Computed values

crystal; space group; case; method; phonon frequency at 50% of cumulative κ_lat (grain size 100 nm) [cm-1]; phonon frequency at 90% of cumulative κ_lat (grain size 100 nm) [cm-1]
O6 Sn1 Te1 Zn1; P321, No. 150; T/K = 300; r2SCAN; 68; 196